First-principles data

the Rh-Cu compound RhCu8 (I4/mmm) was studied in GGA-PBEsol, where its unit-cell volume equals 209.0 Å³, its number of atoms in the cell equals 18 and its volume per atom equals 11.61 Å³.
rock salt GeS was studied in GGA-PBE, where its conventional cell volume equals 162.3 Å³ and its number of formula units Z equals 4.
Within optB88-vdW, HfMoSi4 (Cmme) is found to have a unit cell volume of 366.8 Å³ and a number of atoms in the cell of 24.
Within GGA-PBEsol, CaCd2ZnTe4 (calcium cadmium zinc telluride) (R3m) is found to have a cell volume (hexagonal axes) of 825.8 Å³ and a number of formula units Z of 3.
Na7Fe3O10 (C2/m) was studied in r²SCAN+U, where its cell volume equals 437.2 Å³ and its number of formula units Z equals 2.
RbLuInF7 (Cc) was studied in r²SCAN, where its volume of the conventional unit cell (Z = 4) equals 610.8 Å³.
Ba3SiBr2 (Immm) was studied in GGA-PBEsol, where its cell volume equals 443.8 Å³ and its number of atoms in the cell equals 12.
BaGd2Te4 (barium gadolinium telluride) (Pnma) was studied in r²SCAN, where its unit cell volume equals 1026 Å³ and its number of formula units Z equals 4.